First-principles data

compound & symmetry & theory & HSE06 mean hole effective mass m$_h$* [m_e] \\
\hline
InGa$_7$As$_8$ & F$\bar{4}$3m & HSE06 with spin-orbit coupling where it matters, averaged at 300 K, over all directions & 0.41 \\
BeGeAsP & Cc & HSE06 with spin-orbit coupling where it matters, averaged at 300 K, over all directions & 0.34 \\